DFT results

Compound  Symmetry  Method  Remark  Result
rhombohedral InFe3O6  R3  HSE06  another spin order may be lower  net magnetic moment 5.0 μB per formula unit
trigonal LiAc3Mn2O9  P-3m1  r2SCAN+U  -  total spin moment 0.00 μB per formula unit
cubic lithium gallium nitride (Li3GaN2)  Ia-3  r²SCAN  -  total magnetic moment per formula unit 0.00 μB
trigonal Ba24Zr5WO36  P-3  HSEsol  the magnetic order is undecided  net magnetic moment 2.00 μB per formula unit
tetragonal dipotassium nickel tetrafluoride (K2NiF4)  I4/mmm  LDA  -  magnetic moment 0.00 μB/formula unit
GaHfNI  Cmcm  r2SCAN+rVV10  -  net moment 0.00 μB per formula unit
KFe3(SeO4)2(OH)6  R-3m  r2SCAN+U  -  total spin moment 5.00 μB/formula unit
monoclinic iron disilicide (FeSi2)  C2/m  r²SCAN  the magnetic order is undecided  magnetic moment per formula unit 0.11 μB